Calculated properties

RhCoCuAl (F-43m, No. 216) by PBEsol => cell volume V 193.2 Å³, number of atoms in the cell 16, volume per atom 12.08 Å³
ICl (P21/c, No. 14) by vdW-DF3-opt2 => volume of the unit cell 520.0 Å³, number of atoms in the cell 16
LiBiF6 (R-3, No. 148) by PBEsol => unit cell volume (hexagonal axes) 327.3 Å³, number of atoms in the cell 24
RbTiSnCl6 (C2, No. 5) by r2SCAN+U+rVV10 => volume of the unit cell (Z = 2) 547.4 Å³, volume per atom 30.41 Å³
Ta2Si (I4/mcm, No. 140) by MACE-MPA-0 (machine-learned potential) => unit cell volume (Z = 4) 194.4 Å³
MgFe6Ge6 (P6/mmm) by PBE => unit cell volume (13 atoms) 176.9 Å³
Cu2Hg2AsI3 (P-4m2, No. 115) by r2SCAN => volume of the conventional unit cell (8 atoms) 247.4 Å³, volume per atom 30.92 Å³
Zr4WN4 (I4/m, No. 87) by r2SCAN => unit cell volume 228.1 Å³, number of atoms in the cell 18, volume per atom 12.67 Å³
SiSe (Pnma, No. 62) by r2SCAN+rVV10 => unit-cell volume (8 atoms) 195.7 Å³, volume per atom 24.46 Å³
Rb9Te10 (P2/m, No. 10) by r2SCAN+rVV10 => unit cell volume (Z = 1) 754.1 Å³, volume per atom 39.69 Å³
HfZrSiGeO8 (I-4m2, No. 119) by PET-MAD-S 1.6 (machine-learned potential) => cell volume 271.0 Å³, number of atoms in the cell 24
KAsO3 (Fd-3m, No. 227) by PET-OMat-S (machine-learned potential) => unit-cell volume 1017 Å³, number of formula units Z 16